K3RbSnGeAs4 in P1 by MACE-MPA-0 (machine-learned potential) => formation energy -0.40 eV/atom
hexagonal Mg3Y3IrSi2 in #189 by PET-OMat-S (machine-learned potential) => shear modulus (Hill average) 51.04 GPa, Young's modulus (Hill average) 125.5 GPa, elastic constant C11 137.3 GPa, elastic constant C12 40.32 GPa, elastic constant C13 52.20 GPa, elastic constant C33 130.9 GPa
monoclinic C18H15FO in #7 by HSE => calculated band gap 4.55 eV
tetragonal sodium zinc antimonide in #129 by r²SCAN => interband ε2 (0.5 eV) 0.33, interband ε2 (0.75 eV) 0.33, interband ε2 (1 eV) 0.38, interband ε2 (1.25 eV) 0.56, interband ε2 (1.5 eV) 0.70, interband ε2 (2 eV) 4.2
ReB2 in P63/mmc by SevenNet-l3i5 (machine-learned potential) (remark: without LO-TO splitting) => highest zone-center phonon 813 cm-1
monoclinic NaCrTi2O6 in #15 by HSE => sizes of the largest moments within atomic spheres (Cr) 2.45 μB
In5Ga3Te4Se4 in P3m1, -1% biaxial strain in the (0001) plane by r2SCAN+D3(BJ) => volume 30.3 Å³/atom
monoclinic CuTiTaO5 in #12 by r²SCAN => magnetic moment 0.00 μB/atom
V3SiC2 in P63/mmc by r²SCAN => formation energy -0.57 eV/atom
tetragonal K5AuO2Te in #123 by r2SCAN+rVV10 => mean on site force constant (K) 37 N/m, mean on site force constant (Au) 207 N/m, mean on site force constant (O) 139 N/m, mean on site force constant (Te) 44 N/m
tetragonal Ca3Zn2Ga in #123 by r²SCAN => elastic constant (C11) 60.5 GPa, elastic constant (C12) 28.1 GPa, elastic constant (C13) 27.2 GPa, elastic constant (C33) 61.3 GPa, elastic constant (C44) 37.9 GPa, elastic constant (C66) 38.4 GPa
YScIrCu in F-43m by r²SCAN => permittivity at 633 nm (ε1) -0.45, permittivity at 633 nm (ε2) 12